Simulation summary

PET-MAD-S 1.6+D3(BJ) (machine-learned potential) run on ordered Hf₀.₆Ti₀.₄S₂ [C2/m] finished: volume of the conventional unit cell = 631.2 Å³, number of atoms in the cell = 30
PET-MAD-S 1.6 (machine-learned potential) run on ScAu₃ intermetallic [Pmmn] finished: volume of the conventional unit cell = 144.8 Å³, number of formula units Z = 2
vdW-DF-cx run on cubic perovskite cesium lead triiodide finished: volume of the conventional unit cell = 249.3 Å³, number of atoms in the cell = 5, volume per atom = 49.86 Å³
DFT-r2SCAN run on LaTa₂Ru₃ intermetallic [P6/mmm] finished: volume of the conventional unit cell = 115.4 Å³, number of atoms in the cell = 6, volume per atom = 19.23 Å³
DFT (LDA) run on strontium nitride bromide [R3̄m] finished: volume of the conventional unit cell (hexagonal axes) = 273.8 Å³, number of formula units Z = 3
revPBE+D3 run on wurtzite cadmium telluride finished: volume of the conventional unit cell (4 atoms) = 136.5 Å³, volume per atom = 34.13 Å³
DFT-r2SCAN run on GeHfO₄ [P6₃mc] finished: volume of the conventional unit cell = 301.3 Å³, number of atoms in the cell = 12
DFT-r2SCAN run on UB2 [P6/mmm] finished: volume of the conventional unit cell (3 atoms) = 32.98 Å³
DFT-r2SCAN run on TiRu₂Os₃Al₄ intermetallic [P4/mmm] finished: volume of the conventional unit cell = 136.3 Å³, number of atoms in the cell = 10, volume per atom = 13.63 Å³
DFT-r2SCAN run on hafnium vanadium carbide Hf₂VC₂ [R3̄m] finished: volume of the conventional unit cell (hexagonal axes, Z = 3) = 198.7 Å³, volume per atom = 13.24 Å³
PET-MAD-S 1.6 (machine-learned potential) run on RbKPb2Bi2 [P3m1] finished: volume of the conventional unit cell = 247.8 Å³, number of formula units Z = 1
r²SCAN+U run on bismuth manganese chromium oxide BiMn₃Cr₄O₁₂ [Im3̄] finished: volume of the conventional unit cell = 406.4 Å³, number of atoms in the cell = 40
DFT-r2SCAN run on CuAu-I Ga₀.₅Al₀.₅As finished: volume of the conventional unit cell (4 atoms) = 91.26 Å³
MACE-MPA-0+D3(BJ) (machine-learned potential) run on ordered Hf₀.₅Zr₀.₃₇₅Ti₀.₁₂₅S₂ [P3̄m1] finished: volume of the conventional unit cell (24 atoms) = 516.4 Å³
r²SCAN+rVV10 run on Ti3NbSi2Ge2 [Pmmm] finished: volume of the conventional unit cell = 124.4 Å³, number of formula units Z = 1
DFT-r2SCAN run on gallium niobium fluoride GaNb₂F₁₁ [Ibam] finished: volume of the conventional unit cell = 936.3 Å³, number of formula units Z = 4
DFT-PBEsol run on Hg₃SeTe₂ [P3̄m1] finished: volume of the conventional unit cell = 154.4 Å³, number of formula units Z = 1
DFT-HSE06 run on Mg3VO4 [Cmmm] (remark: not the ground state) finished: volume of the conventional unit cell = 152.2 Å³, number of formula units Z = 2, volume per atom = 9.512 Å³
PET-OMat-S (machine-learned potential) run on Zr₃PdNi₃Bi₄ intermetallic [Pm] finished: volume of the conventional unit cell = 236.1 Å³, number of atoms in the cell = 11
DFT-PBEsol run on BaOTeZn [P6₃mc] finished: volume of the conventional unit cell = 200.2 Å³, number of atoms in the cell = 8
DFT-PBEsol run on niobium molybdenum nitride NbMoN₂ [P6̄m2] finished: volume of the conventional unit cell (Z = 2) = 81.45 Å³
DFT-PBEsol run on body-centered cubic silver finished: volume of the conventional unit cell = 33.52 Å³, number of atoms in the cell = 2
DFT-PBEsol run on VW₈Mo₄ intermetallic [R3̄m] finished: volume of the conventional unit cell (hexagonal axes, Z = 3) = 599.1 Å³
DFT-PBEsol run on HgZn4Te4S [I-4] finished: volume of the conventional unit cell = 539.4 Å³, number of formula units Z = 2, volume per atom = 26.97 Å³
DFT-r2SCAN run on lanthanum chromium germanide LaCrGe₃ [P6₃/mmc] finished: volume of the conventional unit cell = 198.3 Å³, number of formula units Z = 2
MACE-MPA-0 (machine-learned potential) run on zinc metastannate [Ibam] finished: volume of the conventional unit cell (40 atoms) = 730.4 Å³
DFT (LDA) run on alpha-germanium monosulfide finished: volume of the conventional unit cell (8 atoms) = 151.5 Å³
r²SCAN+rVV10 run on lead osmium oxide PbOsO₃ [Fd3̄m] finished: volume of the conventional unit cell = 1095 Å³, number of atoms in the cell = 80, volume per atom = 13.69 Å³
Hartree-Fock+SOC run on barium cadmium oxide BaCd₂O₃ [Immm] finished: volume of the conventional unit cell (Z = 2) = 194.2 Å³, volume per atom = 16.18 Å³
DFT-r2SCAN run on TlHfF7 [P42nm] finished: volume of the conventional unit cell (18 atoms) = 271.3 Å³, volume per atom = 15.07 Å³
HSEsol run on Ba₂ClSb [R3̄m] finished: volume of the conventional unit cell (hexagonal axes, 12 atoms) = 465.1 Å³, volume per atom = 38.76 Å³
DFT-r2SCAN run on K₂Au₂Zn intermetallic [I4/mmm] finished: volume of the conventional unit cell (10 atoms) = 313.9 Å³